DFT results

According to r2SCAN+U, Na3Ti2VO6 [P-1, no. 2] has a cell volume V (Z = 2) of 258.0 Å³.

According to r2SCAN meta-GGA, ZnAc2HfO6 [I4/m, no. 87] has a cell volume V of 274.6 Å³ and a number of formula units Z of 2.

According to MACE-MPA-0 (machine-learned potential), PtCu2 [I4/mmm, no. 139] (remark: doubtful: it relaxed to a cell whose proportions differ from the given one's by over 8%) has a cell volume V (6 atoms) of 80.28 Å³.

According to MACE-MPA-0 (machine-learned potential), SrHfBi2Sb4 [P4/mmm] has a cell volume V (Z = 1) of 225.0 Å³.

At the GGA-PBEsol level, defect chalcopyrite CdAl2Te4 shows a cell volume V of 443.5 Å³, a number of atoms in the cell of 14 and a volume per atom of 31.68 Å³.

At the PET-OMAD-S (machine-learned potential) level, LaRu2Ge2 [I4/mmm, no. 139] shows a cell volume V of 183.3 Å³, a number of atoms in the cell of 10 and a volume per atom of 18.33 Å³.

At the r2SCAN meta-GGA level, MnCoNi2B4 [Pmm2, no. 25] shows a cell volume V of 63.68 Å³, a number of formula units Z of 1 and a volume per atom of 7.960 Å³.

According to HISS, Cu4Ni2Sn3Sb3 [R32, no. 155] has a cell volume V (hexagonal axes, 36 atoms) of 649.2 Å³.

According to r2SCAN meta-GGA, Y6Rh2Ge [Immm, no. 71] has a cell volume V (36 atoms) of 915.5 Å³.

According to GGA-PBEsol, BiH3 [Pm-3m, no. 221] has a cell volume V of 71.90 Å³, a number of formula units Z of 1 and a volume per atom of 17.98 Å³.

According to OFR2, CuZnTi4N3 [Cm, no. 8] has a cell volume V (Z = 6) of 605.9 Å³ and a volume per atom of 11.22 Å³.

At the GGA-PBEsol level, Au3Ag2Sn [C2/m, no. 12] shows a cell volume V (Z = 2) of 214.9 Å³.

According to r2SCAN+SOC, RaN2 [C2/c, no. 15] has a cell volume V (12 atoms) of 241.6 Å³.

At the r2SCAN+rVV10 level, potassium graphite (KC8) shows a cell volume V (Z = 8) of 891.4 Å³ and a volume per atom of 12.38 Å³.

According to SevenNet-0 (machine-learned potential), Zn2Al3InO8 [R-3m, no. 166] has a cell volume V (hexagonal axes) of 446.4 Å³ and a number of atoms in the cell of 42.

At the GGA-PBEsol level, Au3Cd4 [Immm] shows a cell volume V (Z = 2) of 261.1 Å³ and a volume per atom of 18.65 Å³.